Calculated properties

ScRhAs (scandium rhodium arsenide) (space group P-62m)
functional: MACE-MPA-0 (machine-learned potential)
remark: without LO-TO splitting
highest phonon wavenumber at q = 0 (without LO–TO splitting): 228 cm^-1

La4Sc2O9 (lanthanum scandium oxide) (space group P3m1)
functional: PBEsol
remark: without LO-TO splitting
highest phonon wavenumber at q = 0 (without LO–TO splitting): 656 cm^-1

Be2SnGeP4 (space group I-4), -1% (001) biaxial strain
functional: HSE06
remark: without LO-TO splitting
highest phonon wavenumber at q = 0 (without LO–TO splitting): 621 cm^-1

Sr2CaRhO6 (strontium calcium rhodium oxide) (space group P2_1/c)
functional: r2SCAN
remark: without LO-TO splitting
highest phonon wavenumber at q = 0 (without LO–TO splitting): 707 cm^-1

Na3H2F (space group Immm), at 1.5 GPa
functional: PBEsol
remark: without LO-TO splitting
highest phonon wavenumber at q = 0 (without LO–TO splitting): 863 cm^-1

In2AlP2As (space group I-4m2)
functional: GFN1-xTB (tight binding)
remark: without LO-TO splitting
highest phonon wavenumber at q = 0 (without LO–TO splitting): 364 cm^-1

GaAl4N5 (gallium aluminum nitride) (space group R3m), P = 8 GPa
functional: r2SCAN
remark: without LO-TO splitting
highest phonon wavenumber at q = 0 (without LO–TO splitting): 901 cm^-1

Cd3BeN2O (space group P4/mmm)
functional: SevenNet-0 (machine-learned potential)
remark: without LO-TO splitting
highest phonon wavenumber at q = 0 (without LO–TO splitting): 1280 cm^-1

In4Ga3Sb3As4 (space group R3m)
functional: PET-OMAD-S (machine-learned potential)
remark: without LO-TO splitting
highest phonon wavenumber at q = 0 (without LO–TO splitting): 245 cm^-1

Ga2TeSe (space group P63mc)
functional: LDA
remark: without LO-TO splitting
highest phonon wavenumber at q = 0 (without LO–TO splitting): 301 cm^-1

K2SrCr2O8 (potassium strontium chromium oxide) (space group R-3m)
functional: r2SCAN
remark: has imaginary modes; without LO-TO splitting
highest phonon wavenumber at q = 0 (without LO–TO splitting): 966 cm^-1

Rb2Al2As2O (space group C2/m)
functional: PBEsol
remark: without LO-TO splitting
highest phonon wavenumber at q = 0 (without LO–TO splitting): 812 cm^-1

Zn3GaAlSe6 (zinc gallium aluminum selenide) (space group R3m)
functional: PBEsol
remark: without LO-TO splitting
highest phonon wavenumber at q = 0 (without LO–TO splitting): 345 cm^-1

CsKSbH (space group P3m1)
functional: BEEF-vdW
remark: without LO-TO splitting
highest phonon wavenumber at q = 0 (without LO–TO splitting): 1644 cm^-1

ZnVO(PO4) (space group C2/c)
functional: r2SCAN+U
remark: without LO-TO splitting
highest phonon wavenumber at q = 0 (without LO–TO splitting): 1090 cm^-1

Sr3Mo2N6 (strontium molybdenum nitride) (space group Imm2)
functional: r2SCAN
remark: without LO-TO splitting
highest phonon wavenumber at q = 0 (without LO–TO splitting): 908 cm^-1

Ba4BiAsO (space group Cmcm)
functional: r2SCAN+rVV10
remark: has imaginary modes; without LO-TO splitting
highest phonon wavenumber at q = 0 (without LO–TO splitting): 367 cm^-1

Cd2ZnSSe2 (space group Imm2)
functional: AM05
remark: without LO-TO splitting
highest phonon wavenumber at q = 0 (without LO–TO splitting): 274 cm^-1

Pb5STe4 (space group R3m)
functional: r2SCAN
remark: without LO-TO splitting
highest phonon wavenumber at q = 0 (without LO–TO splitting): 209 cm^-1

beta-Co2As2O7 (space group C2/m)
functional: PBEsol
remark: doubtful: it relaxed to a cell whose proportions differ from the given one's by over 8%; without LO-TO splitting
highest phonon wavenumber at q = 0 (without LO–TO splitting): 911 cm^-1

Mg2TiCd (space group P4/mmm)
functional: MACE-MPA-0 (machine-learned potential)
remark: without LO-TO splitting
highest phonon wavenumber at q = 0 (without LO–TO splitting): 260 cm^-1

PbGeSiN4 (space group Imma)
functional: r2SCAN
remark: without LO-TO splitting
highest phonon wavenumber at q = 0 (without LO–TO splitting): 794 cm^-1

RbBa2TaO5 (space group Immm)
functional: SevenNet-l3i5+D3(BJ) (machine-learned potential)
remark: without LO-TO splitting
highest phonon wavenumber at q = 0 (without LO–TO splitting): 660 cm^-1

Pb3Sn2S4Se (space group R3m)
functional: PET-OMAD-S (machine-learned potential)
remark: without LO-TO splitting
highest phonon wavenumber at q = 0 (without LO–TO splitting): 224 cm^-1

PdP2O6 (space group Pmna), +1.5% uniaxial strain along [100]
functional: MACE-MPA-0 (machine-learned potential)
remark: without LO-TO splitting
highest phonon wavenumber at q = 0 (without LO–TO splitting): 1107 cm^-1

intermetallic Rh2Cu3 (space group R-3m), +1.5% (0001) biaxial strain, out-of-plane dimension fixed
functional: r2SCAN
remark: without LO-TO splitting
highest phonon wavenumber at q = 0 (without LO–TO splitting): 241 cm^-1

intermetallic Nb8Ni3Ru (space group C2/m), -2% (001) biaxial strain
functional: PET-OMAD-S (machine-learned potential)
remark: without LO-TO splitting
highest phonon wavenumber at q = 0 (without LO–TO splitting): 259 cm^-1

Ga2B2As3Sb (space group P3m1)
functional: PET-OMat-S (machine-learned potential)
remark: without LO-TO splitting
highest phonon wavenumber at q = 0 (without LO–TO splitting): 606 cm^-1

Mg2ZnRuO6 (magnesium zinc ruthenium oxide) (space group R3)
functional: r2SCAN
remark: without LO-TO splitting
highest phonon wavenumber at q = 0 (without LO–TO splitting): 707 cm^-1

half-Heusler TaFeSb (space group F-43m)
functional: r2SCAN
remark: without LO-TO splitting
highest phonon wavenumber at q = 0 (without LO–TO splitting): 276 cm^-1

NiAs-type IrSn, +1.5% (11-20) biaxial strain
functional: HSE06
remark: without LO-TO splitting
highest phonon wavenumber at q = 0 (without LO–TO splitting): 173 cm^-1

LaYSb2O8 (space group I-4)
functional: r2SCAN
remark: without LO-TO splitting
highest phonon wavenumber at q = 0 (without LO–TO splitting): 736 cm^-1